Computed values

Q: What does r2SCAN+rVV10 give for K4Ag3Cl10 (I4/mmm, no. 139)?
A: The energy above the convex hull is 11 meV atom⁻¹, the atomisation energy per atom is 2.98 eV/atom, the DOS(E_F) is 0.25 per eV per atom, the band-structure Sommerfeld coefficient γ_band is 10.0 mJ/(mol K²) and the calculated density is 3.11 g cm⁻³.

Task: estimate the r2SCAN result for ZrNiRhGa (I-4m2, no. 119).
Answer: energy above the convex hull 91 meV atom⁻¹, atomisation energy per atom 5.34 eV/atom, DOS(E_F) 0.22 per eV per atom, band-structure Sommerfeld coefficient γ_band 2.08 mJ/(mol K²) and calculated density 9.04 g cm⁻³